DFT results

When MnV2O5 (Cmcm) (start: r²SCAN) is calculated with G0W0@r²SCAN, the band gap by G0W0 from r2SCAN is 2.91 eV, the least direct gap within one spin by G0W0 from r2SCAN is 2.91 eV, the splitting of the conduction edge between the spins by G0W0 from r2SCAN is 0.00 eV and the splitting of the valence edge between the spins by G0W0 from r2SCAN is 0.00 eV.